Simulation summary

Within r2SCAN+rVV10, Ni₂SbTe₂ in P6₃/mmc, no. 194 is found to have a hyperbolic spectral bandwidth Δ(ħω) of 0.00 eV and an average interband dielectric loss factor ε″ over the 800–2500 nm band of 36.